Calculated properties

Li4CoH6 (space group P4/mnc, tetragonal) by r²SCAN => unit cell volume 182.4 Å³, number of atoms in the cell 22
Ni2H (space group R3m) by r²SCAN => unit-cell volume (hexagonal axes, 9 atoms) 72.81 Å³
Fe2Pt3Cu2 (space group C2/m, monoclinic) by MACE-MPA-0 (machine-learned potential) => unit cell volume 192.5 Å³, number of atoms in the cell 14
Ca2Cu4Zn3Al (space group P-4m2, tetragonal) by r²SCAN => unit cell volume 173.4 Å³, number of formula units Z 1
Bi2Si2O7 (space group C2) by r²SCAN => conventional cell volume (22 atoms) 345.2 Å³
B4NP3 (space group R3m) by PET-MAD-S 1.6 (machine-learned potential) => volume of the unit cell (hexagonal axes) 247.2 Å³, number of atoms in the cell 24
LiScRhSb (space group F-43m, cubic) by AM05 => volume of the conventional unit cell (16 atoms) 257.2 Å³, volume per atom 16.08 Å³
rock-salt GaAs (space group Fm-3m) by PBEsol+D3 => unit cell volume 147.5 Å³, number of formula units Z 4
VPd2Au (space group P4/mmm, tetragonal) by SevenNet-l3i5 (machine-learned potential) => cell volume V (Z = 1) 62.64 Å³, volume per atom 15.66 Å³
PtTaF6 (space group C2/m, monoclinic) by rev-vdW-DF2 => cell volume 243.3 Å³, number of formula units Z 2
α-WB by r²SCAN => unit cell volume (Z = 8) 165.4 Å³
Ti2Mo2S3Se5 (space group P3m1, trigonal) by PBE+D3(BJ) => unit cell volume (12 atoms) 231.7 Å³
Ca2WO4 (space group I4/mmm) by PET-OMat-S (machine-learned potential) => unit cell volume (Z = 2) 197.7 Å³
MgCdZnTe3 (space group P3m1) by SevenNet-l3i5 (machine-learned potential) => volume of the unit cell 200.7 Å³, number of atoms in the cell 6
KMgP (space group P4/nmm) by PET-OMat-S (machine-learned potential) => unit cell volume 152.4 Å³, number of atoms in the cell 6
SrCuSn (space group P63/mmc, hexagonal) by HSE06 => unit cell volume 166.3 Å³, number of atoms in the cell 6